First-principles data

* Mo4Ta2C5 (#10): r²SCAN unit cell volume 122.5 Å³, number of atoms in the cell 11
* AsSb2Te4 (#166): rev-vdW-DF2 unit-cell volume (hexagonal axes) 640.5 Å³, number of formula units Z 3
* ZnPS3 (#2): HSE06+D3 conventional cell volume (10 atoms) 215.1 Å³
* GaIn4N2Sb3 (#160): HSE12s unit cell volume (hexagonal axes, 30 atoms) 747.5 Å³
* TaNaN2 (#166): r²SCAN cell volume (hexagonal axes, Z = 3) 142.7 Å³, volume per atom 11.89 Å³
* SrAl2S4 (I422): revTPSS volume of the conventional unit cell (Z = 2) 327.8 Å³
* SiSn (#186): PBEsol unit-cell volume 107.5 Å³, number of atoms in the cell 4, volume per atom 26.87 Å³
* HfTa2WO10 (P4mm): r²SCAN+SOC unit cell volume (Z = 1) 200.9 Å³, volume per atom 14.35 Å³
* KPaF6 (Cmme): r²SCAN+rVV10 volume of the conventional unit cell (Z = 4) 522.9 Å³
* Y5GaTe4 (C2/m): r²SCAN+rVV10 unit cell volume 570.6 Å³, number of formula units Z 2
* NiPdPtCo (#99): EAM (force field) cell volume 51.60 Å³, number of atoms in the cell 4
* A-type yttrium sesquioxide: PET-OMat-S (machine-learned potential) unit cell volume (5 atoms) 68.73 Å³, volume per atom 13.75 Å³
* Bi2Te2Se (#71): vdW-DF3-opt2 cell volume V (10 atoms) 336.3 Å³
* silver metaborate (#12): LDA unit cell volume (Z = 4) 182.5 Å³
* Mo2Ta (#67): PBEsol unit-cell volume 192.5 Å³, number of formula units Z 4
* MgCd2HgTe4 (Pm): PET-OMat-S (machine-learned potential) volume of the unit cell 288.0 Å³, number of formula units Z 1
* Ta3W (#71): r²SCAN volume of the unit cell 139.0 Å³, number of formula units Z 2, volume per atom 17.37 Å³
* MgRu2Ga (Fm-3m): PBE cell volume 230.7 Å³, number of formula units Z 4
* Ge5Si7 (#156): LDA unit cell volume 245.0 Å³, number of atoms in the cell 12, volume per atom 20.42 Å³
* MoTa2 (#129): r²SCAN unit-cell volume 102.7 Å³, number of atoms in the cell 6
* Ru4NbWTi2 (#123): r²SCAN cell volume V 119.0 Å³, number of atoms in the cell 8, volume per atom 14.87 Å³
* Al5P2SbAs2 (C2): PET-MAD-S 1.6 (machine-learned potential) unit cell volume 461.9 Å³, number of formula units Z 2, volume per atom 23.09 Å³
* Cd8S3Te5 (P3m1): PBEsol cell volume V 488.2 Å³, number of atoms in the cell 16, volume per atom 30.51 Å³
* InPd (#221): r²SCAN volume of the conventional unit cell 35.05 Å³, number of formula units Z 1
* TiZrSi4 (#38): r²SCAN volume of the unit cell (12 atoms) 185.8 Å³
* Al3Au6Nb2Ta (#65): r²SCAN unit cell volume (24 atoms) 399.8 Å³, volume per atom 16.66 Å³
* ZrGa2-type Al2Ti: PBE unit cell volume (Z = 4) 191.4 Å³
* NiIrCo2Si4 (#6): PBE conventional cell volume 101.0 Å³, number of atoms in the cell 8, volume per atom 12.63 Å³
* ZnLi2SiS4 (#82): r²SCAN unit cell volume 309.8 Å³, number of formula units Z 2, volume per atom 19.36 Å³
* ZnBaSi (#194): r²SCAN+D3(BJ)-ATM volume of the unit cell 159.0 Å³, number of atoms in the cell 6
* VTaZr2Ge2 (#71): HSE06 unit cell volume 210.8 Å³, number of atoms in the cell 12
* platinum: r²SCAN unit cell volume (4 atoms) 61.32 Å³, volume per atom 15.33 Å³